[PBEsol] Ta4Ca4SO13 (space group P1), pair in the close arrangement: defect–defect interaction energy (negative if attractive) = -0.504 eV